At the HSEsol level, Be3Ga8GeSi2B2As16 (P-4) shows a total spin moment of 0.00 μB per formula unit. At the r2SCAN+rVV10 level, BaCu2SeS (I4mm) shows a total spin moment of 0.00 μB per formula unit. At the r2SCAN+U level, Mn3GeO6 (R3) shows a total spin moment of 3.0 μB per formula unit. At the r2SCAN+rVV10 level, NaYbCl4 (P2/c) shows a total spin moment of 0.00 μB per formula unit. At the DFT-PBEsol level, Fe2Pt2Ni (I4mm) (remark: another spin order may be lower) shows a total spin moment of 6.73 μB per formula unit. According to DFT-r2SCAN, Sc3Ir10Ga7 (C2/m) has a total spin moment of 0.00 μB per formula unit. According to DFT-HSE06, Ga4Al2O9 (P-3c1) has a total spin moment of 0.00 μB per formula unit. According to DFT (LDA), SiTiN (Pmn21) has a total spin moment of 0.23 μB per formula unit. At the DFT-r2SCAN level, Hg2SnSe4 (I-4) shows a total spin moment of 0.00 μB per formula unit. According to HSE06+D3, BaMgCdAs2 (Cmme) has a total spin moment of 0.00 μB per formula unit. At the optB88-vdW+U level, helvine (Be3Mn4Si3O12S) (remark: not the ground state) shows a total spin moment of 20.00 μB per formula unit. At the RPBE level, Cu2MnSnTe4 (I-42m) (remark: other calculations of this phase find no net moment) shows a total spin moment of 4.54 μB per formula unit. At the DFT-r2SCAN level, Pu5AgHg2 (P2/m) (remark: the magnetic order is undecided) shows a total spin moment of 0.00 μB per formula unit. At the r2SCAN+rVV10 level, KLa2AgTe4 (P2/m) shows a total spin moment of 0.00 μB per formula unit. At the revPBE level, Cu3Au-type Ni3Mn shows a total spin moment of 4.54 μB per formula unit. According to DFT-r2SCAN, ScBeAlC2 (P2/m) has a total spin moment of 0.00 μB per formula unit. At the DFT-HSE06 level, Ni2CrTaO6 (R3) (remark: another spin order may be lower) shows a total spin moment of 3.0 μB per formula unit. According to DFT-r2SCAN, La2GaTe (Cmcm) has a total spin moment of 0.00 μB per formula unit. At the TASK level, VSn3S3Se5 (Pm) (remark: another spin order may be lower) shows a total spin moment of 1.00 μB per formula unit. According to DFT-r2SCAN, CuMnF6 (P-1) has a total spin moment of 2.0 μB per formula unit. According to DFT-HSE06, Sr8TiRuO12 (R-3) (remark: another spin order may be lower) has a total spin moment of 2.00 μB per formula unit. According to r2SCAN+U, CaV2(PO4)3 (C2) has a total spin moment of 0.00 μB per formula unit. At the DFT-PBE level, Ba2CoPd4Al4 (Cmce) shows a total spin moment of 0.00 μB per formula unit. According to r2SCAN+U, BiCoO(PO4) (P21/c) has a total spin moment of 0.00 μB per formula unit.